Simulation summary

HSE12s gives the Mg-Ir-Cu-In compound Mg₄IrCuIn₂ in P6̄m2, no. 187 a unit cell volume of 155.9 Å³ and a number of atoms in the cell of 8.

r2SCAN+rVV10 predicts that the calcium zinc phosphide CaZn₂P₂ in P3̄m1, no. 164 has a volume of the unit cell of 93.90 Å³ and a number of atoms in the cell of 5.

GGA-PBE gives zinc blende InSb a unit cell volume (Z = 4) of 291.2 Å³.

MACE-MPA-0 (machine-learned potential) gives InGaAl2PAs3 in Amm2 a unit cell volume of 387.7 Å³ and a number of formula units Z of 2.

r²SCAN predicts that the Ti-Pt-Be compound Ti₂PtBe in Pmmn, no. 59 has a cell volume of 114.6 Å³ and a number of formula units Z of 2.

GGA-PBEsol gives HfCo2Ni2Ga3 in P-4m2 a unit-cell volume of 100.2 Å³ and a number of atoms in the cell of 8.

SevenNet-0 (machine-learned potential) gives the zirconium hafnium oxide Zr₃HfO₈ in R3̄m, no. 166 a unit cell volume (hexagonal axes) of 405.2 Å³ and a number of atoms in the cell of 36.

r²SCAN gives LiBrF6 in R-3m a cell volume V (hexagonal axes, Z = 3) of 356.8 Å³.

r2SCAN+rVV10 predicts that C₁₂H₁₆Cu₂N₈ in Fdd2, no. 43 has a unit-cell volume of 2931 Å³ and a number of formula units Z of 8.

DFT-LDA gives marcasite-type OsP2 in Pnnm a unit-cell volume of 87.08 Å³ and a number of atoms in the cell of 6.

r²SCAN gives the calcium yttrium hydride CaY₃H₆ in R3̄m, no. 166 a cell volume V (hexagonal axes, 60 atoms) of 871.2 Å³.

r²SCAN gives HfSeBr₂ in R3m, no. 160 a unit cell volume (hexagonal axes) of 371.8 Å³, a number of atoms in the cell of 12 and a volume per atom of 30.98 Å³.

GGA-PBEsol predicts that ScIn3S6 in R-3 has a conventional cell volume (hexagonal axes) of 1296 Å³, a number of atoms in the cell of 60 and a volume per atom of 21.59 Å³.

MACE-MPA-0 (machine-learned potential) predicts that the tin oxide SnO₂ in P3₂21, no. 154 has a unit-cell volume of 174.2 Å³ and a number of atoms in the cell of 9.

GGA-PBE gives the gallium aluminum oxide Ga₃AlO₆ in R3̄, no. 148 a conventional cell volume (hexagonal axes) of 585.7 Å³, a number of atoms in the cell of 60 and a volume per atom of 9.762 Å³.

GGA-PBEsol gives the lanthanum gallium silicide La₂GaSi₂ in Immm, no. 71 a unit cell volume of 226.5 Å³ and a number of formula units Z of 2.